Within DFT (PBEsol), AgW5 (space group Cmmm) is found to have a volume of the conventional unit cell (Z = 2) of 191.1 Å³ and a volume per atom of 15.93 Å³.
Within r2SCAN meta-GGA, EuHfO6Sb (space group P312) is found to have a unit cell volume of 122.7 Å³ and a number of atoms in the cell of 9.
InF3 (space group Pm-3m) was studied in DFT (PBE), where its conventional cell volume equals 73.72 Å³ and its number of formula units Z equals 1.
AlMg (space group P4/mmm) was studied in AM05, where its unit-cell volume (2 atoms) equals 37.70 Å³.
Within revTPSS, Al2Ti3W (space group P4/mmm) is found to have a unit cell volume of 94.67 Å³, a number of atoms in the cell of 6 and a volume per atom of 15.78 Å³.
Ag7P3PbS12 (space group P21/c) was studied in rVV10, where its volume of the unit cell (92 atoms) equals 2046 Å³.
Within r2SCAN meta-GGA, Cs2TeO4 (space group C2/m) is found to have a unit cell volume of 669.8 Å³ and a number of formula units Z of 4.
Within MACE-MPA-0 (machine-learned potential), Pb2SnTi12Tl (space group P-6m2) is found to have a conventional cell volume of 294.5 Å³, a number of atoms in the cell of 16 and a volume per atom of 18.41 Å³.
H4Mg2Rh (space group Immm) was studied in r2SCAN meta-GGA, where its conventional cell volume (Z = 2) equals 149.2 Å³.
Si4Sn (space group R-3m) was studied in r2SCAN meta-GGA, where its volume of the conventional unit cell (hexagonal axes) equals 684.3 Å³ and its number of formula units Z equals 6.
LaTaO4 (space group Cmc21) was studied in r2SCAN meta-GGA, where its unit-cell volume equals 328.4 Å³ and its number of formula units Z equals 4.
Within r2SCAN meta-GGA, O6RaSb2 (space group Cmcm) is found to have a unit cell volume (72 atoms) of 992.9 Å³ and a volume per atom of 13.79 Å³.
CdNa2Te (space group Fm-3m) was studied in r2SCAN+rVV10, where its cell volume V (Z = 4) equals 434.9 Å³ and its volume per atom equals 27.18 Å³.
calcium indium oxide (space group Cmcm) was studied in PBE0-1/3, where its cell volume V (Z = 4) equals 349.1 Å³.
Within MACE-MPA-0 (machine-learned potential), MgTe3Zn2 (space group Cmc21) is found to have a volume of the unit cell (Z = 4) of 755.6 Å³.
CuFe3Ni7Pt (space group Pmmm) was studied in DFT (PBEsol), where its cell volume V (Z = 1) equals 133.9 Å³.